{"formula": "KLaZr2O6", "sg": "I-42m", "xc": "DFT (PBEsol)", "unit cell volume [Å³]": 272.7, "number of atoms in the cell": 20}
{"formula": "ZrW2O8", "sg": "P-3m1", "xc": "rVV10", "cell volume V [Å³]": 176.8, "number of formula units Z": 1}
{"formula": "MnFeNi", "sg": "P3m1", "xc": "DFT (PBEsol)", "unit cell volume (Z = 1) [Å³]": 30.50}
{"formula": "D022 TiAl3", "sg": "I4/mmm, tetragonal", "xc": "PET-OMAD-S (machine-learned potential)", "unit cell volume [Å³]": 124.8, "number of atoms in the cell": 8, "volume per atom [Å³]": 15.60}
{"formula": "Cs2MgGeTe4", "sg": "I-42m, tetragonal", "xc": "DFT (r2SCAN)", "cell volume V (Z = 2) [Å³]": 625.7}
{"formula": "YGa5N6", "sg": "P2/m, monoclinic", "xc": "PET-OMAD-S (machine-learned potential)", "volume of the conventional unit cell (Z = 1) [Å³]": 123.3}
{"formula": "BaCaAuAg", "sg": "F-43m, cubic", "xc": "r2SCAN+SOC", "cell volume V [Å³]": 457.5, "number of formula units Z": 4}
{"formula": "CrFe3Co4", "sg": "Fmm2, orthorhombic", "xc": "MEAM (force field)", "volume of the conventional unit cell (32 atoms) [Å³]": 366.6, "volume per atom [Å³]": 11.46}